First-principles data

CaPb3Zr4O12 in P1 by r2SCAN meta-GGA → unit cell volume (20 atoms) 282.2 Å³
monazite-type SrSeO₄ by MS2 → unit cell volume (Z = 4) 351.4 Å³
ZnMg₅Si₂O₁₀ in #12 by SevenNet-l3i5 (machine-learned potential) → unit cell volume 388.6 Å³, number of atoms in the cell 36
HfZn₆O₈ in #225 by SevenNet-l3i5 (machine-learned potential) → unit cell volume 671.1 Å³, number of atoms in the cell 60
Ti2HfC in P63/mmc by OFR2 → unit cell volume 120.7 Å³, number of formula units Z 2, volume per atom 15.09 Å³
SnInZn₂Ir₄ in #123 by r2SCAN meta-GGA → unit cell volume (Z = 1) 121.6 Å³
Nb₂O₅ in #14 by r2SCAN meta-GGA → unit cell volume 174.2 Å³, number of atoms in the cell 14, volume per atom 12.44 Å³
ordered Sr₀.₇₅Ca₀.₂₅S in #221 by rSCAN → unit cell volume 211.9 Å³, number of atoms in the cell 8